Simulation summary

With r2SCAN+rVV10, we obtain for amorphous Y<sub>2</sub>O<sub>3</sub>/ZrO<sub>2</sub>-doped Ta<sub>2</sub>O<sub>5</sub> (13.2 mol% Y<sub>2</sub>O<sub>3</sub> and 11.3 mol% ZrO<sub>2</sub>) (remark: a learned potential made the glass) a mean Born charge of O of -2.41 e, a mean Born charge of Ta of 5.87 e, a mean Born charge of Y of 4.25 e and a mean Born charge of Zr of 5.37 e.
With r2SCAN+rVV10, we obtain for amorphous Al<sub>0.76</sub>Si<sub>0.24</sub>O<sub>0.68</sub>N<sub>0.63</sub> (remark: a learned potential made the glass) a mean Born charge of Al of 2.72 e, a mean Born charge of N of -2.32 e, a mean Born charge of O of -2.01 e and a mean Born charge of Si of 3.10 e.
With r2SCAN+rVV10, we obtain for amorphous Si95Zr5 oxide (remark: a learned potential made the glass) a mean Born charge of O of -1.64 e, a mean Born charge of Si of 3.24 e and a mean Born charge of Zr of 4.16 e.
Calculations on amorphous Ta67Ge24Ba9 oxide with r2SCAN+rVV10 (remark: a learned potential made the glass) yield a mean Born charge of Ba of 2.88 e, a mean Born charge of Ge of 3.81 e, a mean Born charge of O of -2.31 e and a mean Born charge of Ta of 5.95 e.
With r2SCAN+rVV10, we obtain for amorphous SiO<sub>2</sub>-MgO-B<sub>2</sub>O<sub>3</sub> (41.2 mol% MgO and 3.1 mol% B<sub>2</sub>O<sub>3</sub>, balance SiO<sub>2</sub>) (remark: a learned potential made the glass) a mean Born charge of B of 2.07 e, a mean Born charge of Mg of 2.02 e, a mean Born charge of O of -1.66 e and a mean Born charge of Si of 3.09 e.
With r2SCAN+rVV10, we obtain for amorphous Hf<sub>0.5</sub>Ba<sub>0.24</sub>Si<sub>0.18</sub>La<sub>0.08</sub>O<sub>0.82</sub>N<sub>0.6</sub> (remark: a learned potential made the glass) a mean Born charge of Ba of 2.81 e, a mean Born charge of Hf of 4.26 e, a mean Born charge of La of 4.11 e, a mean Born charge of N of -2.92 e, a mean Born charge of O of -2.41 e and a mean Born charge of Si of 3.15 e.
With r2SCAN+rVV10, we obtain for amorphous Nb<sub>2</sub>O<sub>5</sub>-La<sub>2</sub>O<sub>3</sub> (32 mol% La<sub>2</sub>O<sub>3</sub>, balance Nb<sub>2</sub>O<sub>5</sub>) (remark: a learned potential made the glass) a mean Born charge of La of 4.57 e, a mean Born charge of Nb of 5.58 e and a mean Born charge of O of -2.41 e.
Calculations on amorphous SiO<sub>2</sub>-Al<sub>2</sub>O<sub>3</sub> (26.6 mol% Al<sub>2</sub>O<sub>3</sub>, balance SiO<sub>2</sub>) with r2SCAN+rVV10 (remark: a learned potential made the glass) yield a mean Born charge of Al of 2.65 e, a mean Born charge of O of -1.65 e and a mean Born charge of Si of 3.17 e.
Calculations on amorphous Si<sub>0.77</sub>Y<sub>0.23</sub>O<sub>1.44</sub>N<sub>0.3</sub> with r2SCAN+rVV10 (remark: a learned potential made the glass) yield a mean Born charge of N of -2.15 e, a mean Born charge of O of -1.86 e, a mean Born charge of Si of 3.23 e and a mean Born charge of Y of 3.62 e.
Calculations on amorphous Si78La22 oxynitride with 47% N with r2SCAN+rVV10 (remark: a learned potential made the glass) yield a mean Born charge of La of 4.00 e, a mean Born charge of N of -2.38 e, a mean Born charge of O of -2.05 e and a mean Born charge of Si of 3.19 e.
With r2SCAN+rVV10, we obtain for amorphous B<sub>0.53</sub>Mg<sub>0.47</sub>O<sub>0.74</sub>N<sub>0.35</sub> (remark: a learned potential made the glass) a mean Born charge of B of 1.94 e, a mean Born charge of Mg of 2.03 e, a mean Born charge of N of -1.99 e and a mean Born charge of O of -1.74 e.
With r2SCAN+rVV10, we obtain for amorphous S<sub>50</sub>Sb<sub>33</sub>Se<sub>10</sub>Ge<sub>7</sub> (remark: a learned potential made the glass) a mean Born charge of Ge of 2.76 e, a mean Born charge of S of -2.03 e, a mean Born charge of Sb of 3.02 e and a mean Born charge of Se of -1.77 e.
With r2SCAN+rVV10, we obtain for amorphous ZrO<sub>2</sub>-PbO (30 mol% PbO, balance ZrO<sub>2</sub>) (remark: a learned potential made the glass) a mean Born charge of O of -2.65 e, a mean Born charge of Pb of 3.14 e and a mean Born charge of Zr of 5.09 e.
With r2SCAN+rVV10, we obtain for amorphous Al53Si34Y13 oxide (remark: a learned potential made the glass) a mean Born charge of Al of 2.74 e, a mean Born charge of O of -1.79 e, a mean Born charge of Si of 3.16 e and a mean Born charge of Y of 3.57 e.
With r2SCAN+rVV10, we obtain for amorphous HfO<sub>2</sub>-Ta<sub>2</sub>O<sub>5</sub>-Al<sub>2</sub>O<sub>3</sub> (17.3 mol% Ta<sub>2</sub>O<sub>5</sub> and 10.9 mol% Al<sub>2</sub>O<sub>3</sub>, balance HfO<sub>2</sub>) (remark: a learned potential made the glass) a mean Born charge of Al of 3.03 e, a mean Born charge of Hf of 5.03 e, a mean Born charge of O of -2.38 e and a mean Born charge of Ta of 5.73 e.
Calculations on amorphous SiO<sub>2</sub>-MgO-La<sub>2</sub>O<sub>3</sub> (27.1 mol% MgO and 4.2 mol% La<sub>2</sub>O<sub>3</sub>, balance SiO<sub>2</sub>) with r2SCAN+rVV10 (remark: a learned potential made the glass) yield a mean Born charge of La of 3.82 e, a mean Born charge of Mg of 2.04 e, a mean Born charge of O of -1.72 e and a mean Born charge of Si of 3.15 e.